* CoNaFr2F6 (C2/m): r2SCAN+U average Bader volume of Fr 36.0 Å^3, average Bader volume of Na 8.2 Å^3, average Bader volume of Co 7.2 Å^3, average Bader volume of F 14.9 Å^3
* Tl2Ba4O9C (Cm): DFT-r2SCAN average Bader volume of Tl 18.6 Å^3, average Bader volume of Ba 23.9 Å^3, average Bader volume of C 2.8 Å^3, average Bader volume of O 15.5 Å^3
* MgHf (P4/nmm): DFT-r2SCAN average Bader volume of Mg 15.2 Å^3, average Bader volume of Hf 29.4 Å^3
* Ga2Ba3Se6 (C2/c): r2SCAN+rVV10 average Bader volume of Ba 28.2 Å^3, average Bader volume of Ga 13.8 Å^3, average Bader volume of Se 36.3 Å^3
* InAg2Ba (P6_3/mmc): DFT-r2SCAN average Bader volume of Ba 31.3 Å^3, average Bader volume of Ag 26.9 Å^3, average Bader volume of In 30.5 Å^3
* TiNiCa2O6 (R-3): r2SCAN+U average Bader volume of Ca 11.1 Å^3, average Bader volume of Ni 6.5 Å^3, average Bader volume of Ti 6.6 Å^3, average Bader volume of O 11.6 Å^3
* NiCo4Sc5 (P4/mmm): DFT-r2SCAN average Bader volume of Sc 10.8 Å^3, average Bader volume of Co 20.3 Å^3, average Bader volume of Ni 20.2 Å^3
* GaFeSbO6 (C2/c): r2SCAN+U average Bader volume of Fe 8.0 Å^3, average Bader volume of Ga 6.9 Å^3, average Bader volume of Sb 9.0 Å^3, average Bader volume of O 12.1 Å^3
* TlP4N7 (Pmn2_1): DFT-r2SCAN average Bader volume of Tl 25.6 Å^3, average Bader volume of P 3.4 Å^3, average Bader volume of N 14.8 Å^3
* Pt3Mg3Y2La (Amm2): DFT-r2SCAN average Bader volume of La 22.6 Å^3, average Bader volume of Y 16.6 Å^3, average Bader volume of Mg 7.4 Å^3, average Bader volume of Pt 39.9 Å^3
* Rb (Fddd): DFT-r2SCAN average Bader volume of Rb 97.3 Å^3
* GaZr5Sb3 (P6_3/mcm): DFT-r2SCAN average Bader volume of Zr 16.4 Å^3, average Bader volume of Ga 20.5 Å^3, average Bader volume of Sb 29.3 Å^3
* AgRbCs2Cl4 (Cmcm): r2SCAN+rVV10 average Bader volume of Cs 37.5 Å^3, average Bader volume of Rb 30.5 Å^3, average Bader volume of Ag 24.3 Å^3, average Bader volume of Cl 36.7 Å^3
* SnCuMg14 (P-6m2): DFT-r2SCAN average Bader volume of Mg 12.3 Å^3, average Bader volume of Cu 44.2 Å^3, average Bader volume of Sn 52.8 Å^3
* AlNi8La3 (R3m): DFT-r2SCAN average Bader volume of La 19.1 Å^3, average Bader volume of Ni 14.1 Å^3, average Bader volume of Al 13.3 Å^3
* V3WCr2 (P4/mmm): DFT-r2SCAN average Bader volume of V 11.1 Å^3, average Bader volume of W 18.8 Å^3, average Bader volume of Cr 14.0 Å^3